crystal & space group & system & theory & result \\
\hline
Ni3Ag2CuSn2 & Pm & +0.5% biaxial strain in the (010) plane & RPBE & density of electronic states g(E) within roughly 0.2 eV on either side of the Fermi level 0.494 states/eV per atom \\
RuMoN & P4/nmm & on the lattice of TaRuN & PBEsol & density of electronic states g(E) within roughly 0.2 eV on either side of the Fermi level 0.871 states/eV per atom; Drude plasma energy ħω_p averaged over directions 5.490 eV; basal-plane Drude plasma energy ħω_p 6.306 eV; c-axis Drude plasma frequency 3.298 eV; directionally averaged resistivity–mean free path product 6.785 10⁻¹⁶ Ω m²; resistivity–mean free path product in the basal plane 5.333 10⁻¹⁶ Ω m² \\
Al3NiPtIr & P4mm & - & PBE & density of electronic states g(E) within roughly 0.2 eV on either side of the Fermi level 0.323 states/eV per atom \\
ZrVN & P4/nmm & on the lattice of TaVN & PBE & density of electronic states g(E) within roughly 0.2 eV on either side of the Fermi level 0.446 states/eV per atom \\